Computed values

## AlCu₂Li (P4/mmm)
r2SCAN results
conventional cell volume (4 atoms): 49.72 Å³

## CdCaBaSe₃ (Cmcm)
HSE06 results
conventional cell volume: 702.2 Å³
number of atoms in the cell: 24

## L10 MnIr (P4/mmm)
r2SCAN results
conventional cell volume (2 atoms): 27.10 Å³
volume per atom: 13.55 Å³

## CoPt2NiAl4 (Amm2)
r2SCAN results
conventional cell volume (16 atoms): 209.3 Å³